Simulation summary

YFeScCrN4 (Cm)
functional: r2SCAN
unit-cell volume (32 atoms): 348.5 Å³

B20 CoSi (P213)
functional: PBE
unit-cell volume (Z = 4): 86.96 Å³

LiBaB9O15 (R-3c)
functional: SCAN
unit-cell volume (hexagonal axes): 1782 Å³
number of atoms in the cell: 156

Mg2CdHg4S7 (R3m)
functional: HSE06
unit-cell volume (hexagonal axes, Z = 3): 1048 Å³

rock-salt BaS (Fm-3m)
functional: PBEsol
unit-cell volume (8 atoms): 255.2 Å³
volume per atom: 31.89 Å³

Ca4AsS2Br (I4/mmm)
functional: r2SCAN+rVV10
unit-cell volume (Z = 2): 396.6 Å³

In4AlP4As (Imm2)
functional: PET-OMAD-S (machine-learned potential)
unit-cell volume: 497.0 Å³
number of formula units Z: 2

BaSeO3 (P21/c)
functional: PBE
unit-cell volume (Z = 4): 385.8 Å³

Si7Sn (I-42m)
functional: LDA
unit-cell volume: 337.7 Å³
number of formula units Z: 2

MnCo4Ge6 (I-42m)
functional: GAM
unit-cell volume: 322.5 Å³
number of formula units Z: 2

AlBO3 (P21/c)
functional: r2SCAN
unit-cell volume: 308.8 Å³
number of formula units Z: 8

RbPuMo2O8 (P-3m1)
functional: r2SCAN+U
unit-cell volume: 246.4 Å³
number of formula units Z: 1
volume per atom: 20.53 Å³